{"formula": "tetragonal PSn", "xc": "PET-OMat-S (machine-learned potential)", "unit cell volume [Å³]": 91.58, "number of atoms in the cell": 4}
{"formula": "F4Hf", "sg": "Fdd2", "xc": "DFT (PBEsol)", "remark": "doubtful", "volume of the unit cell [Å³]": 597.3, "number of atoms in the cell": 40}
{"formula": "BaZnGa", "sg": "C2/m", "xc": "DFT (PBEsol)", "conventional cell volume [Å³]": 292.5, "number of atoms in the cell": 12, "volume per atom [Å³]": 24.37}
{"formula": "A15 GeTa3", "sg": "Pm-3n", "xc": "r2SCAN meta-GGA", "unit cell volume [Å³]": 136.8, "number of formula units Z": 2, "volume per atom [Å³]": 17.10}
{"formula": "Sr2CoGeSi2", "sg": "Fmmm", "xc": "DFT (PBE)", "cell volume (Z = 8) [Å³]": 1113, "volume per atom [Å³]": 23.19}
{"formula": "CY9", "sg": "P63/mmc", "xc": "r2SCAN meta-GGA", "cell volume [Å³]": 620.6, "number of atoms in the cell": 20}
{"formula": "NbO", "sg": "Pm-3m", "xc": "r²SCAN+rVV10", "conventional cell volume (6 atoms) [Å³]": 74.58}
{"formula": "Cl6WXe2", "sg": "Fm-3m", "xc": "r²SCAN+rVV10", "volume of the conventional unit cell [Å³]": 1241, "number of atoms in the cell": 36}
{"formula": "rhombohedral Sb", "sg": "R-3m", "xc": "SevenNet-l3i5 (machine-learned potential)", "volume of the conventional unit cell (hexagonal axes, 6 atoms) [Å³]": 192.5}
{"formula": "HfO8TiZr2", "sg": "Amm2", "xc": "r2SCAN meta-GGA", "conventional cell volume (24 atoms) [Å³]": 262.2, "volume per atom [Å³]": 10.92}
{"formula": "Tm4RuCd3", "sg": "P4/mmm", "xc": "r2SCAN meta-GGA", "unit-cell volume (Z = 1) [Å³]": 184.5}
{"formula": "AgCaSbSr", "sg": "F-43m", "xc": "HSE06 hybrid DFT", "conventional cell volume [Å³]": 470.7, "number of formula units Z": 4}
{"formula": "CuO8SiZn5", "sg": "Immm", "xc": "SevenNet-0 (machine-learned potential)", "unit cell volume [Å³]": 313.4, "number of formula units Z": 2, "volume per atom [Å³]": 10.45}
{"formula": "PoTe5", "sg": "Cmcm", "xc": "rev-vdW-DF2", "volume of the unit cell [Å³]": 792.0, "number of formula units Z": 4, "volume per atom [Å³]": 33.00}
{"formula": "CdHg3S2Te2", "sg": "R3m", "xc": "MACE-MPA-0+D3(BJ) (machine-learned potential)", "volume of the conventional unit cell (hexagonal axes) [Å³]": 734.5, "number of formula units Z": 3}
{"formula": "In4Ir", "sg": "Im-3m", "xc": "DFT (PBEsol)", "volume of the conventional unit cell [Å³]": 238.2, "number of atoms in the cell": 10}
{"formula": "Be2InZr2", "sg": "P4/mbm", "xc": "r2SCAN meta-GGA", "unit cell volume [Å³]": 167.3, "number of atoms in the cell": 10}
{"formula": "Al3Cu2MgPS5", "sg": "P-4", "xc": "r2SCAN meta-GGA", "unit-cell volume (Z = 4) [Å³]": 928.8, "volume per atom [Å³]": 19.35}
{"formula": "SnGe2SiO8", "sg": "P-1", "xc": "r²SCAN+D3(BJ)", "volume of the conventional unit cell [Å³]": 113.8, "number of formula units Z": 1}
{"formula": "NiO3Pt3S5Sr", "sg": "Cm", "xc": "r2SCAN meta-GGA", "cell volume (Z = 2) [Å³]": 520.7}
{"formula": "NbO4Zr", "sg": "P-4m2", "xc": "DFT (PBE)", "cell volume V (6 atoms) [Å³]": 67.41}
{"formula": "Au3Ba2Ga4Sn", "sg": "P-4m2", "xc": "r2SCAN meta-GGA", "cell volume [Å³]": 234.5, "number of formula units Z": 1, "volume per atom [Å³]": 23.45}
{"formula": "BrF2KPb", "sg": "Cmcm", "xc": "HSE06 hybrid DFT", "cell volume (20 atoms) [Å³]": 467.9}
{"formula": "NiRb2Te2", "sg": "Immm", "xc": "DFT (PBE)", "unit cell volume (10 atoms) [Å³]": 349.0, "volume per atom [Å³]": 34.90}